Calculated properties

- silver nickelate, slab cut parallel to the (100) plane, thickness: approx. 10 Å, indexing: ordered cell, substitution: Se for outermost O: PBEsol mean NN distance 1.974 angstrom, thickness excluding van der Waals radii 10.66 angstrom, substituent–host NN distance in the slab 2.329 angstrom
- Au2PdIn (I4/mmm): PET-OMat-S (machine-learned potential) elastic modulus C44 21.72 GPa, Poisson's ratio from the Hill-averaged bulk and shear moduli 0.415
- P4/mmm NbRu(110) on C2/c SrAl4O7(001): r2SCAN+rVV10 minimum distance across the interface d_min 2.06 angstrom, interfacial dipole 1.24 eV
- La2Te4O11 (C2/c), (101) surface, ending in Te over O, from the bulk band edges: r2SCAN surface ionization energy 5.8 eV
- CrAlCa2O5 (#46), at a temperature of 600 K: r2SCAN+U cubic anharmonicity of the forces at classical thermal amplitudes as a percentage of the harmonic term 21, four-phonon percentage of the total scattering rate of heat-carrying phonons 20, wave-like tunneling share of κL in percent 33
- Ti5Nb5As6 (Amm2): r2SCAN real permittivity ε′ at 633 nm -1.2, ε2 at 633 nm 25
- PtTa7 (#139), -1.5% [100] uniaxial strain: PET-MAD-S 1.6 (machine-learned potential) lowest zone-centre optic mode frequency (negative when imaginary) 97.35 1/cm
- CuAsS2 (Pnma): HSE06 + spin-orbit coupling intrinsic carrier concentration at 600 K 3.3e+15 cm^-3, intrinsic carrier concentration at 900 K 2.5e+17 cm^-3
- Pd2Au3Al2 (C2/m): r2SCAN real permittivity ε′ at 633 nm -12, ε2 at 633 nm 10
- In3AsP2 (Cc): r2SCAN + spin-orbit coupling (remark: The undoped crystal's own electrons and holes change the coefficient by 10 μV/K or more up to 10¹⁸ per cm³ at 900 K, and the second set's often at heavier doping and lower temperature too. Those values hang on the gap, and on giving electrons and holes the same relaxation time. r2SCAN usually makes a gap too narrow. HSE06 gives these bands a gap of 1.02 eV) σ/τ (undoped, 600 K) 0.0035 ×10¹⁸ per Ω m s, σ/τ (undoped, 900 K) 0.065 ×10¹⁸ per Ω m s
- arsenopyrite-type RhP2 (P21/c), Rh vacancy, in the growth that favours it most: r2SCAN with HSE06 band edges E_form at the VBM (q = -1) 5.16 eV, E_form at the VBM (q = -2) 5.80 eV, E_form at the VBM (q = -3) 7.00 eV
- Ir2NiO6 (#136): r2SCAN+U density of electronic states at εF 0.29 per eV per atom
- La6Ge2SbSe3 (#12): r2SCAN+rVV10 resistivity × MFP, worst axis 53.5 ×10⁻¹⁶ Ω m²
- Sr2Ca2Sb2O (I4/mmm): r2SCAN+rVV10 average phonon frequency of the Sr atoms 107 1/cm, average phonon frequency of the Ca atoms 193 1/cm, average phonon frequency of the Sb atoms 103 1/cm, average phonon frequency of the O atoms 293 1/cm
- Pt5Ca2P2 (#123): r2SCAN imaginary part of the interband dielectric function at 0.5 eV 30, imaginary part of the interband dielectric function at 0.75 eV 43, imaginary part of the interband dielectric function at 1 eV 42, imaginary part of the interband dielectric function at 1.25 eV 36, imaginary part of the interband dielectric function at 1.5 eV 39, imaginary part of the interband dielectric function at 2 eV 29
- ScY3P4 (#65): r2SCAN volume per atom 22 Å³/atom